Simulation summary

[r²SCAN] Ti8AlC4 (I4/m): mean Bader atomic volume of titanium = 11.3 Å³, mean Bader atomic volume of aluminum = 28.1 Å³, mean Bader atomic volume of carbon = 14.0 Å³
[r²SCAN] CaLa4Co (P21/m): mean Bader atomic volume of calcium = 25.6 Å³, mean Bader atomic volume of lanthanum = 39.4 Å³, mean Bader atomic volume of cobalt = 24.5 Å³
[r²SCAN] GaIn₅Ag (C2/c): mean Bader atomic volume of silver = 21.9 Å³, mean Bader atomic volume of indium = 24.8 Å³, mean Bader atomic volume of gallium = 22.3 Å³
[r²SCAN] IrY₂O₆ (P4₂/mnm): mean Bader atomic volume of yttrium = 12.6 Å³, mean Bader atomic volume of iridium = 10.6 Å³, mean Bader atomic volume of oxygen = 14.2 Å³
[r2SCAN+U+rVV10] KGe₂VCl₈ (P1̄): mean Bader atomic volume of potassium = 22.6 Å³, mean Bader atomic volume of germanium = 18.6 Å³, mean Bader atomic volume of vanadium = 9.2 Å³, mean Bader atomic volume of chlorine = 29.4 Å³
[r²SCAN] SrAgScSe3 (P21/m): mean Bader atomic volume of silver = 19.0 Å³, mean Bader atomic volume of strontium = 19.4 Å³, mean Bader atomic volume of scandium = 11.0 Å³, mean Bader atomic volume of selenium = 32.5 Å³
[r²SCAN] Al₃PtSr₃Ge₂ (P6̄2m): mean Bader atomic volume of strontium = 18.3 Å³, mean Bader atomic volume of platinum = 37.4 Å³, mean Bader atomic volume of aluminum = 15.8 Å³, mean Bader atomic volume of germanium = 33.0 Å³
[r²SCAN] Ga₄La₃Ca (P4/mmm): mean Bader atomic volume of calcium = 14.9 Å³, mean Bader atomic volume of lanthanum = 24.9 Å³, mean Bader atomic volume of gallium = 30.2 Å³
[r²SCAN] KPbBrF2 (Cmcm): mean Bader atomic volume of potassium = 19.3 Å³, mean Bader atomic volume of lead = 23.6 Å³, mean Bader atomic volume of bromine = 40.0 Å³, mean Bader atomic volume of fluorine = 15.2 Å³
[r²SCAN] ScHfFeRu (P4mm): mean Bader atomic volume of scandium = 10.6 Å³, mean Bader atomic volume of hafnium = 13.8 Å³, mean Bader atomic volume of iron = 19.1 Å³, mean Bader atomic volume of ruthenium = 22.3 Å³
[r²SCAN] Zn₃Ru₂Ca (P6/mmm): mean Bader atomic volume of calcium = 13.3 Å³, mean Bader atomic volume of ruthenium = 20.1 Å³, mean Bader atomic volume of zinc = 15.3 Å³
[r²SCAN] Mo2Co3Si (P63/mmc): mean Bader atomic volume of molybdenum = 13.7 Å³, mean Bader atomic volume of cobalt = 11.0 Å³, mean Bader atomic volume of silicon = 11.1 Å³
[r²SCAN] GaRh₅Sc₆ (Immm): mean Bader atomic volume of scandium = 10.4 Å³, mean Bader atomic volume of rhodium = 23.9 Å³, mean Bader atomic volume of gallium = 21.3 Å³
[r2SCAN+rVV10] NaTaCl₆ (sodium tantalum chloride) (P2₁/c): mean Bader atomic volume of sodium = 9.2 Å³, mean Bader atomic volume of tantalum = 10.8 Å³, mean Bader atomic volume of chlorine = 30.1 Å³
[r2SCAN+U] BiCrO3 (P21/c): mean Bader atomic volume of bismuth = 19.0 Å³, mean Bader atomic volume of chromium = 7.6 Å³, mean Bader atomic volume of oxygen = 12.0 Å³
[r²SCAN] AuAgLa₂ (Pm): mean Bader atomic volume of lanthanum = 25.1 Å³, mean Bader atomic volume of silver = 29.7 Å³, mean Bader atomic volume of gold = 32.8 Å³
[r2SCAN+rVV10] InNaK₂Br₄ (P2/m): mean Bader atomic volume of potassium = 21.7 Å³, mean Bader atomic volume of sodium = 10.6 Å³, mean Bader atomic volume of indium = 30.8 Å³, mean Bader atomic volume of bromine = 44.8 Å³
[r²SCAN] Y2GeNbN5 (Cmc21): mean Bader atomic volume of yttrium = 12.3 Å³, mean Bader atomic volume of germanium = 8.4 Å³, mean Bader atomic volume of niobium = 10.0 Å³, mean Bader atomic volume of nitrogen = 13.2 Å³
[r²SCAN] Ir₃LuBa₄O₁₂ (R3̄m): mean Bader atomic volume of barium = 22.7 Å³, mean Bader atomic volume of lutetium = 11.1 Å³, mean Bader atomic volume of iridium = 11.4 Å³, mean Bader atomic volume of oxygen = 12.7 Å³
[r2SCAN+rVV10] RbAgHgCl5 (C2/c): mean Bader atomic volume of rubidium = 29.1 Å³, mean Bader atomic volume of silver = 17.0 Å³, mean Bader atomic volume of mercury = 22.8 Å³, mean Bader atomic volume of chlorine = 30.7 Å³
[r²SCAN] Al₂AgMg₆ (P6̄2m): mean Bader atomic volume of magnesium = 7.9 Å³, mean Bader atomic volume of silver = 44.4 Å³, mean Bader atomic volume of aluminum = 44.4 Å³
[r²SCAN] Ru₄TaSc₃ (I4/mmm): mean Bader atomic volume of scandium = 9.8 Å³, mean Bader atomic volume of tantalum = 14.2 Å³, mean Bader atomic volume of ruthenium = 21.2 Å³
[r2SCAN+U] Cu₃Ba₂O₄Cl₂ (I4/mmm): mean Bader atomic volume of barium = 24.8 Å³, mean Bader atomic volume of copper = 12.6 Å³, mean Bader atomic volume of oxygen = 13.8 Å³, mean Bader atomic volume of chlorine = 34.3 Å³
[r²SCAN] Fe3PdN (Pm-3m): mean Bader atomic volume of iron = 10.1 Å³, mean Bader atomic volume of palladium = 17.8 Å³, mean Bader atomic volume of nitrogen = 8.7 Å³